Calculated properties

compound & symmetry & functional & result \\
\hline
Fe3Ni4Ga & P4/mmm & r²SCAN & cell volume V (Z = 1) 91.36 Å³ \\
Ta$_4$WMo$_3$N$_8$ (tantalum tungsten molybdenum nitride) & #12 & PET-OMat-S (machine-learned potential) & cell volume V 335.3 Å³; number of atoms in the cell 32 \\
Ge$_3$Si$_3$N$_8$ & #6 & PET-OMat-S (machine-learned potential) & unit cell volume 162.8 Å³; number of formula units Z 1 \\
Lu$_2$CuRuO$_6$ (lutetium copper ruthenium oxide) & #11 & r²SCAN & conventional cell volume (40 atoms) 441.6 Å³ \\